DFT results

compound  space group  functional  result
AgInS2  Pmn21  HSE06  unit cell volume (Z = 2) 202.4 Å³; volume per atom 25.30 Å³
PbSi  F-43m  MS2  unit cell volume (8 atoms) 241.5 Å³
LiNbO3  Pnma  PBE  unit-cell volume (20 atoms) 214.4 Å³
KTa5Ru4Se2  P4/mmm  r²SCAN+rVV10  conventional cell volume 205.8 Å³; number of formula units Z 1
Mg2Zr  P-3m1  r2SCAN  unit cell volume 138.7 Å³; number of formula units Z 2
Nb2VRh  P4/mmm  PET-OMAD-S (machine-learned potential)  unit cell volume (Z = 1) 61.68 Å³
MnCoPtAl  F-43m  r2SCAN  unit cell volume (Z = 4) 211.7 Å³
rock-salt PbTe  -  PBE  unit cell volume 283.4 Å³; number of atoms in the cell 8; volume per atom 35.42 Å³